Simulation summary

- RbPBr6 [C2/m]: DFT-PBEsol lowest Γ-point phonon frequency excluding acoustic modes (imaginary reported as negative) 29.30 cm⁻¹
- tetragonal Hf3SnO8 [I-42m, no. 121], +3.6% biaxial strain parallel to (001): r²SCAN+D3(BJ)-ATM lowest Γ-point phonon frequency excluding acoustic modes (imaginary reported as negative) -35.65 cm⁻¹, mean clamped-ion dielectric constant 4.769, direction-averaged n(0) 2.184, double refraction (ne − no) -0.139
- tetragonal NaLi2VO4 [I-42m, no. 121]: PET-MAD-S 1.6 (machine-learned potential) lowest Γ-point phonon frequency excluding acoustic modes (imaginary reported as negative) 134.3 cm⁻¹
- monoclinic CaGe4O9 [C2, no. 5], -0.5% biaxial strain parallel to (010): DFT-PBEsol lowest Γ-point phonon frequency excluding acoustic modes (imaginary reported as negative) 95.22 cm⁻¹, mean clamped-ion dielectric constant 3.587, direction-averaged n(0) 1.894
- rhombohedral ordered Sc0.5In0.5N [R3m, no. 160], -1.5% biaxial strain parallel to (0001): DFT-PBEsol lowest Γ-point phonon frequency excluding acoustic modes (imaginary reported as negative) 99.18 cm⁻¹, mean κ_lat (T = 300 K) 60.79 W/(m K), κL (⊥ c, 300 K) 72.96 W/(m K), κL along the c axis at room temperature 36.45 W/(m K), isotopically pure lattice thermal conductivity κ_pure at room temperature, averaged over x, y and z 61.08 W/(m K)
- orthorhombic BaAg2SiTe4 [I222, no. 23]: DFT-r2SCAN lowest Γ-point phonon frequency excluding acoustic modes (imaginary reported as negative) 17.39 cm⁻¹
- orthorhombic Ti4Ru3Al [Pmmm, no. 47]: PET-OMat-S (machine-learned potential) lowest Γ-point phonon frequency excluding acoustic modes (imaginary reported as negative) 95.01 cm⁻¹
- rhombohedral TlRhF6 [R-3, no. 148]: PET-MAD-S 1.6+D3(BJ) (machine-learned potential) lowest Γ-point phonon frequency excluding acoustic modes (imaginary reported as negative) 126.9 cm⁻¹
- trigonal Zn2InSb2 [P-3m1, no. 164]: DFT-HSE06 lowest Γ-point phonon frequency excluding acoustic modes (imaginary reported as negative) 42.14 cm⁻¹
- Ge7Si [R3m]: GFN1-xTB (tight binding) lowest Γ-point phonon frequency excluding acoustic modes (imaginary reported as negative) 43.00 cm⁻¹
- hexagonal CoPd5 [P-62m, no. 189]: PET-OMat-S (machine-learned potential) lowest Γ-point phonon frequency excluding acoustic modes (imaginary reported as negative) 91.84 cm⁻¹
- tetragonal tantalum phosphide (TaP) [I41md, no. 109], -2.4% [001] uniaxial strain: vdW-DF2 lowest Γ-point phonon frequency excluding acoustic modes (imaginary reported as negative) 127.2 cm⁻¹
- rhombohedral ordered Mg0.4Cd0.6S0.2Te0.8 [R3m, no. 160]: DFT-PBEsol lowest Γ-point phonon frequency excluding acoustic modes (imaginary reported as negative) 20.66 cm⁻¹
- HfRh2Zn [P4/mmm]: DFT (LDA) lowest Γ-point phonon frequency excluding acoustic modes (imaginary reported as negative) 137.2 cm⁻¹
- orthorhombic NaCa2TaO5 [Immm, no. 71]: MACE-MPA-0 (machine-learned potential) lowest Γ-point phonon frequency excluding acoustic modes (imaginary reported as negative) -97.20 cm⁻¹
- hexagonal Na6AgAuO2 [P-6m2, no. 187]: DFT-PBEsol lowest Γ-point phonon frequency excluding acoustic modes (imaginary reported as negative) -34.88 cm⁻¹
- orthorhombic Y2RhSi [Amm2, no. 38]: DFT-HSE06 lowest Γ-point phonon frequency excluding acoustic modes (imaginary reported as negative) 97.53 cm⁻¹
- orthorhombic scandium digermanide (ScGe2) [Cmcm, no. 63]: DFT-r2SCAN lowest Γ-point phonon frequency excluding acoustic modes (imaginary reported as negative) 86.18 cm⁻¹
- In2TeSe [Cm], +1% uniaxial strain along [010]: r²SCAN+D3(BJ) lowest Γ-point phonon frequency excluding acoustic modes (imaginary reported as negative) 58.51 cm⁻¹
- BaLaZn3In [P3m1]: MACE-MPA-0 (machine-learned potential) lowest Γ-point phonon frequency excluding acoustic modes (imaginary reported as negative) 55.22 cm⁻¹
- monoclinic ordered LaAl0.25Ga0.75 [Cm, no. 8], +1% biaxial strain parallel to (001): CHGNet 0.3.0 (machine-learned potential) (remark: doubtful: it relaxed to a cell whose proportions differ from the given one's by over 8%) lowest Γ-point phonon frequency excluding acoustic modes (imaginary reported as negative) 30.69 cm⁻¹
- rhombohedral Lu2OSeF2 [R-3m, no. 166], under biaxial strain of +2% in the (11-20) plane, other dimensions fixed: DFT-PBEsol lowest Γ-point phonon frequency excluding acoustic modes (imaginary reported as negative) 46.97 cm⁻¹, mean clamped-ion dielectric constant 5.086, direction-averaged n(0) 2.255
- Sc3Zn7Ga2 [C2/m]: DFT-PBEsol lowest Γ-point phonon frequency excluding acoustic modes (imaginary reported as negative) 78.95 cm⁻¹
- triclinic ordered LiSrBr0.5Cl2.5 [P1, no. 1], same cell size and shape as Li2Ca2BrCl5: MACE-MPA-0 (machine-learned potential) lowest Γ-point phonon frequency excluding acoustic modes (imaginary reported as negative) 57.69 cm⁻¹
- rhombohedral Au2CuSn [R3m, no. 160], -1% biaxial strain parallel to (10-10): DFT-PBEsol lowest Γ-point phonon frequency excluding acoustic modes (imaginary reported as negative) 78.28 cm⁻¹
- tetragonal Ag2CuTaTe4 [P-42m, no. 111]: DFT-PBEsol lowest Γ-point phonon frequency excluding acoustic modes (imaginary reported as negative) 41.16 cm⁻¹, mean clamped-ion dielectric constant 8.303, direction-averaged n(0) 2.881
- rhombohedral GaAl2B2P5 [R3m, no. 160], same cell size and shape as GaAl2B2As5: PET-OMat-S (machine-learned potential) lowest Γ-point phonon frequency excluding acoustic modes (imaginary reported as negative) 75.48 cm⁻¹
- cubic ordered TlCd0.5Zn0.5F3 [Fm-3m, no. 225]: PBEsol+U lowest Γ-point phonon frequency excluding acoustic modes (imaginary reported as negative) -38.58 cm⁻¹
- cubic antiperovskite Ca3AuN: DFT-PBEsol lowest Γ-point phonon frequency excluding acoustic modes (imaginary reported as negative) 68.57 cm⁻¹
- tetragonal HfRh2Cu [P4/mmm, no. 123]: HSE12 lowest Γ-point phonon frequency excluding acoustic modes (imaginary reported as negative) 119.5 cm⁻¹
- tetragonal BaMgAl [I4/mmm, no. 139]: DFT-HSE06 lowest Γ-point phonon frequency excluding acoustic modes (imaginary reported as negative) 69.83 cm⁻¹
- monoclinic NbNiPt [C2/c, no. 15], +1.5% biaxial strain parallel to (001): DFT-PBEsol lowest Γ-point phonon frequency excluding acoustic modes (imaginary reported as negative) 87.99 cm⁻¹